Simulation summary

wurtzite GaN [P63mc]
functional: HSE06 with spin-orbit coupling where it matters, averaged at 300 K, over all directions
average hole effective mass (HSE06): 1.48 m0
observed: hole mass 0.6 m_e (hexagonal, 298 K)